| crystal | space group | system | functional | result |
|---|---|---|---|---|
| rhombohedral AgIn2F7 | R-3m, #166 | - | SevenNet-0 (machine-learned potential) | heat of formation -2.13 eV/atom |
| BeMoN2 | P63mc | - | r²SCAN | principal component of the electric field gradient at the beryllium site -0.76 ×10²¹ V/m²; ηQ(Be) 0.00; Be quadrupolar coupling constant CQ (absolute value) 0.974 MHz; highest-frequency Be NQR line 0.487 MHz; principal component of the electric field gradient at the molybdenum site -5.39 ×10²¹ V/m²; ηQ(Mo) 0.00 |
| rhombohedral GeAs2Se4 | R-3m, #166 | - | r²SCAN+rVV10 | energy above the convex hull 73 meV per atom; cohesive energy (E_coh) 3.12 eV/atom; density ρ 5.63 g/cm3 |
| tetragonal Mg4HfAg5 | P4/mmm, #123 | - | r²SCAN | 11 component of the elastic stiffness tensor in Voigt notation 101 GPa; 12 component of the elastic stiffness tensor in Voigt notation 63.7 GPa; 13 component of the elastic stiffness tensor in Voigt notation 71.7 GPa; 33 component of the elastic stiffness tensor in Voigt notation 90.1 GPa; 44 component of the elastic stiffness tensor in Voigt notation 58.1 GPa; 66 component of the elastic stiffness tensor in Voigt notation 49.1 GPa |
| orthorhombic Pd3AuSn2 | Pmc21, #26 | - | r²SCAN | average Bader volume of Pd 17.4 Å³; average Bader volume of Au 19.5 Å³; average Bader volume of Sn 16.5 Å³ |
| tetragonal CaCu6Sn2 | P4/mmm, #123 | - | r²SCAN | spectral extent of optical hyperbolicity 0.00 eV; mean interband ε″ (800–2500 nm) 33 |
| orthorhombic SrCaCuGe3 | Fmmm, #69 | - | r²SCAN | ħω_p 1.83 eV; RMS Fermi velocity 4.73 ×10⁵ m/s; product of resistivity and mean free path 71.1 ×10⁻¹⁶ Ω m²; lowest plasma frequency ωp 1.46 eV; maximum plasma energy ħω_p 2.20 eV; ρλ along the most favorable axis 50.5 ×10⁻¹⁶ Ω m² |
| cubic Hf6Al6N | Fd-3m, #227 | - | r²SCAN | Hf phonon band center 125 cm^-1; Al phonon band center 289 cm^-1; N phonon band center 436 cm^-1 |
| cubic K4SrU3O12 | Im-3m, #229 | - | r²SCAN + SOC | thermoelectric power of the undoped crystal at 900 K with density-of-states scattering 993 uV/K |
| interface between Cu and BP(110) | - | - | r²SCAN | interfacial energy σ 1.85 J/m² |
| trigonal Co2Pb3 | P-3m1, #164 | - | WC | magnetic moment 0.25 μB per atom |
| monoclinic C6HI2N3O6 | C2, #5 | - | r²SCAN+D3(BJ) | volume per atom 15.1 Å³/atom |
| CdMn2Cl6 | P-31m | - | r²SCAN+U+rVV10 | density ρ 3.42 g/cm3; formation energy with respect to competing phases 4 meV per atom |
| Imm2 SrSi6N8(010) on P42/mnm SnO2(100), fit 2 | - | - | r²SCAN+rVV10 with HSE06 band edges | valence band offset ΔEv (positive if lower in SnO2) 2.03 eV; conduction band offset ΔEc (positive if lower in SnO2) 3.62 eV |
| tetragonal lithium metaborate | I-42d, #122 | temperature: 300 | Boltzmann equation in r²SCAN | lattice thermal conductivity (κxx + κyy + κzz)/3 at 300 K in r2SCAN 35.2 W/(m K); minimum principal component of κph(300 K) from the BTE at the r²SCAN level 33.94 W/(m K); mean relative phonon linewidth at 300 K (BTE, r2SCAN) 0.80 %; coherence fraction κC/(κP + κC) at 300 K from r2SCAN BTE calculations 1.00 % |
| (111) tetragonal RuOs2Al2Ge3 surface | P-4n2, #118 | - | r²SCAN | E_vac − EF 4.72 eV |